At the DFT-r2SCAN level, Y2Sc3S7 (C2/m) shows a daylight through a 10 nm film of 86 %, a width of hyperbolic range of 0.61 eV and a mean interband ε2 from 800 to 2500 nm of 3.4.
According to r2SCAN with HSE06 band edges, O at the P position in orthorhombic BaP10 (Cmc21, #36) (crystallographic site 4a located at 0, 0.19, 0.58) has an emission width at 300 K (electron capture at charge 0) of 0.27 eV.
At the perturbation theory (r2SCAN) level, beta-RuP4 (temperature: 600, bands: hse06, carriers: holes, doping: 19) shows an electronic permittivity, as AMSET was given it of 15.4.
At the r2SCAN+U+rVV10 level, ungemachite (K3Na8Fe(NO3)2(SO4)6·6H2O) shows an energy of formation of -1.61 eV/atom.
According to MVS, tetragonal RuCoCuAl (P4mm, #99) has a net moment of 0.55 μB/atom.
At the r2SCAN shifted to the HSE06 gap level, tetragonal Sr2CaTi3O9 (P4/mmm, #123) shows a refractive index at long wavelengths of 2.22, an electronic permittivity of 4.94, a refractive index at 589 nm of 2.31, a birefringence at long wavelengths of 0.002, a birefringence at 589 nm of 0.002 and a Abbe number of 19.
At the r2SCAN+SOC level, CsCl-type RhGa (remark: The undoped crystal's own electrons and holes change the coefficient by 10 μV/K or more up to 10²¹ per cm³ at 300 K, up to 10²¹ at 600 K and up to 10²¹ at 900 K, and the second set's often at heavier doping and lower temperature too. Those values, of which some even have their sign reversed, hang on the overlap, and on giving electrons and holes the same relaxation time. HSE06 gives these bands no gap) shows a undoped conductivity over relaxation time (300 K) of 560 ×10¹⁸ per Ω m s, a undoped conductivity over relaxation time (600 K) of 560 ×10¹⁸ per Ω m s and a undoped conductivity over relaxation time (900 K) of 560 ×10¹⁸ per Ω m s.
According to vdW-DF3-opt1, cubic Te (Pm-3m, #221) has a density of states within about 0.2 eV of the Fermi level of 0.591 states/eV per atom and a mean Fermi velocity of 15.17 10⁵ m/s.